Cd$_2$Zn$_2$SSe$_3$ in Amm2 / HSE06 / lowest optical phonon at the zone centre (negative if imaginary) 40.97 cm⁻¹
Ca$_2$MgCrO$_6$ in I4/m / HSE06 / lowest optical phonon at the zone centre (negative if imaginary) -86.23 cm⁻¹
CsKTl2Pb2 in P4mm / HISS / lowest optical phonon at the zone centre (negative if imaginary) 28.84 cm⁻¹
C6H16Al2Cl4N2 in P-1, at 1.5 GPa / PET-OMAD-S+D3(BJ) (machine-learned potential) / lowest optical phonon at the zone centre (negative if imaginary) 59.72 cm⁻¹
InGa$_2$PSb$_2$ in I$\bar{4}$m2 / PBEsol / lowest optical phonon at the zone centre (negative if imaginary) 38.40 cm⁻¹ / mean lattice thermal conductivity at 300 K 8.022 W/(m K) / lattice thermal conductivity across the c axis at 300 K 8.946 W/(m K) / mean lattice thermal conductivity at 300 K with a single isotope of each element 8.094 W/(m K)
Hf$_3$TiN$_3$ in R3m / r²SCAN / lowest optical phonon at the zone centre (negative if imaginary) 44.39 cm⁻¹
B33 NiTi in Cmcm, -1.5% biaxial strain in the (001) plane / PBEsol / lowest optical phonon at the zone centre (negative if imaginary) 157.9 cm⁻¹
Co2Ag2Cu in R3m / MACE-MPA-0 (machine-learned potential) / lowest optical phonon at the zone centre (negative if imaginary) 50.40 cm⁻¹